According to r²SCAN, YMg2SbO6 in R3, no. 146 has a total magnetic moment per formula unit of 0.00 Bohr magnetons. At the r²SCAN level, MgBe4S5 in Cmc21, no. 36 shows a total magnetic moment per formula unit of 0.00 μB.